First-principles data

## In3Ga2N4As in R3m, +2.25% uniaxial strain along [0001]
DFT-HSE06 results
calculated energy gap: 0.00 eV

## InGa in P4/mmm
DFT-HSE06 results
calculated energy gap: 0.00 eV

## Mg3ZnO4 in C2/m, +0.8% biaxial strain in the (010) plane
DFT-HSE06 results
calculated energy gap: 5.04 eV

## orthorhombic intermetallic La₃Ni₂Sn₇ in No. 65, -1.6% [010] uniaxial strain
DFT-PBEsol results
calculated energy gap: 0.00 eV

## orthorhombic Sc₂Se₂Te in No. 71, (001)-plane biaxial strain: +0.5%
DFT-HSE06 results
calculated energy gap: 1.50 eV

## Ti2GaC in R-3m, (11-20) surface, 4.6 Å film
DFT-PBEsol results
calculated energy gap: 0.00 eV

## CaLuNi2As2 in P-3m1
DFT-HSE06 results
calculated energy gap: 0.00 eV

## cubic AsHf₄Rh₄Sb₃ in No. 215, at the lattice parameters of Ti₄Rh₄Sb₃As
DFT-PBEsol results
calculated energy gap: 1.28 eV